First-principles data

crystal & symmetry & case & method & remark & result \\
\hline
MgSO4·H2O & C2/c & F on O's site, site 4e at 0 0.88 0.25, in the growth that favours it most & r²SCAN with HSE06 band edges & - & formation energy with Fermi level at valence band top (charge +1) -1.96 eV; formation energy with Fermi level at valence band top (charge -1) 5.80 eV \\
Sr$_{2}$TeF$_{2}$ & I4/mmm, #139 & S atom occupying a F lattice site (S$_\text{F}$), at the chemical potential limit most favorable to the defect & r²SCAN with HSE06 band edges & further charges may be stable & formation energy with Fermi level at valence band top (charge 0) 2.21 eV; formation energy with Fermi level at valence band top (charge -1) 2.71 eV \\
Ca$_{2}$NF & Fd$\bar{3}$m, #227 & Mn atom occupying a Ca lattice site (Mn$_\text{Ca}$), at the chemical potential limit most favorable to the defect & r²SCAN with HSE06 band edges & - & formation energy with Fermi level at valence band top (charge +3) -2.37 eV; formation energy with Fermi level at valence band top (charge +2) -2.36 eV; formation energy with Fermi level at valence band top (charge -1) 2.41 eV; formation energy with Fermi level at valence band top (charge -2) 4.86 eV; formation energy with Fermi level at valence band top (charge -3) 7.79 eV \\
Ag2BeSiSe4 & #82 & Al substitutional on Be (AlBe), in the growth limit that most favours this defect & r²SCAN with HSE06 band edges & - & formation energy with Fermi level at valence band top (charge +1) -0.65 eV; formation energy with Fermi level at valence band top (charge 0) 1.76 eV; formation energy with Fermi level at valence band top (charge -1) 4.24 eV \\
Hf$_{2}$ON$_{2}$ & P1, #1 & interstitial O (O$_\text{i}$), at the chemical potential limit most favorable to the defect & r²SCAN with HSE06 band edges & - & formation energy with Fermi level at valence band top (charge -2) 5.21 eV \\
Er3CuSnS7 & P63 & Sn on Er's site, in the growth that favours it most & r²SCAN with HSE06 band edges & - & formation energy with Fermi level at valence band top (charge +1) 0.17 eV; formation energy with Fermi level at valence band top (charge 0) 0.92 eV; formation energy with Fermi level at valence band top (charge -1) 1.72 eV \\
alpha-Ge$_{3}$N$_{4}$ & - & Ni atom occupying a Ge lattice site (Ni$_\text{Ge}$), Wyckoff position 6c at (0.08, 0.51, 0), chemical potentials set by the host's decomposition phases & r²SCAN with HSE06 band edges & further charges may be stable & formation energy with Fermi level at valence band top (charge +2) 3.85 eV; formation energy with Fermi level at valence band top (charge +1) 3.69 eV; formation energy with Fermi level at valence band top (charge 0) 4.14 eV; formation energy with Fermi level at valence band top (charge -1) 5.39 eV; formation energy with Fermi level at valence band top (charge -2) 8.37 eV \\
ordered GaSb$_{0.5}$P$_{0.5}$ & I$\bar{4}$2d, #122 & Mg atom occupying a Ga lattice site (Mg$_\text{Ga}$), at the chemical potential limit most favorable to the defect & r²SCAN with HSE06 band edges & - & formation energy with Fermi level at valence band top (charge 0) 1.06 eV; formation energy with Fermi level at valence band top (charge -1) 1.09 eV \\
BeNa$_{2}$SiO$_{4}$ & P2$_{1}$/c, #14 & interstitial Si (Si$_\text{i}$), at the chemical potential limit most favorable to the defect & r²SCAN with HSE06 band edges & - & formation energy with Fermi level at valence band top (charge -2) 17.68 eV \\
Zn(NH$_{3}$)CO$_{3}$ & Pna2$_{1}$, #33 & N-on-O antisite defect (N$_\text{O}$), lattice site 4a (0.01 0.11 0.72), host decomposition products as atomic reservoirs & r²SCAN+rVV10 with HSE06 band edges & - & formation energy with Fermi level at valence band top (charge 0) 1.95 eV; formation energy with Fermi level at valence band top (charge -1) 4.87 eV \\
SnSr$_{2}$ & Pnma, #62 & vanadium atom occupying a Sr lattice site, 4c site at fractional coordinates (0.15, 0.25, 0.57), growth optimized for forming this defect & r²SCAN with HSE06 band edges & - & formation energy with Fermi level at valence band top (charge -3) 4.28 eV \\
Al4C2SeS & I-4 & F on S's site, in the growth that favours it most & r²SCAN with HSE06 band edges & - & formation energy with Fermi level at valence band top (charge +1) -0.26 eV; formation energy with Fermi level at valence band top (charge 0) 1.99 eV; formation energy with Fermi level at valence band top (charge -1) 4.88 eV \\
Sr2Ge3O8 & C2/m & interstitial Ge, in the growth that favours it most & r²SCAN with HSE06 band edges & - & formation energy with Fermi level at valence band top (charge +4) -7.98 eV; formation energy with Fermi level at valence band top (charge +3) -4.35 eV; formation energy with Fermi level at valence band top (charge 0) 4.80 eV; formation energy with Fermi level at valence band top (charge -1) 8.84 eV; formation energy with Fermi level at valence band top (charge -2) 12.69 eV \\
Au$_{2}$ZnF$_{8}$ & P2$_{1}$/c, #14 & Cl atom occupying a F lattice site (Cl$_\text{F}$), Wyckoff site 4e at 0.44, 0.7, 0.28, growth conditions giving the lowest defect formation energy & r²SCAN with HSE06 band edges & - & formation energy with Fermi level at valence band top (charge 0) 1.11 eV \\
Al$_{2}$SnB$_{2}$O$_{6}$F$_{2}$ & I4$_{1}$/amd, #141 & Cl atom occupying an O lattice site (Cl$_\text{O}$), 32i site at (0.1, 0.13, 0.72), under the growth conditions most favorable for the defect & r²SCAN with HSE06 band edges & - & formation energy with Fermi level at valence band top (charge +1) -0.26 eV; formation energy with Fermi level at valence band top (charge 0) 3.40 eV; formation energy with Fermi level at valence band top (charge -1) 7.09 eV; formation energy with Fermi level at valence band top (charge -2) 12.47 eV \\
ordered CuIn$_{0.5}$Ga$_{0.5}$S$_{2}$ & I$\bar{4}$, #82 & F atom occupying a S lattice site (F$_\text{S}$), at the chemical potential limit most favorable to the defect & r²SCAN with HSE06 band edges & further charges may be stable & formation energy with Fermi level at valence band top (charge +1) 0.30 eV; formation energy with Fermi level at valence band top (charge -1) 2.81 eV; formation energy with Fermi level at valence band top (charge -2) 5.18 eV \\